Crystal; Space group; Theory; Tc (iso. Eliashberg, r2SCAN) [K]
CeRhPt₄Si; P4/mmm, #123; isotropic Eliashberg theory in r2SCAN; 0.0
MgTiRhIr; F-43m; isotropic Eliashberg theory in r2SCAN; 0.0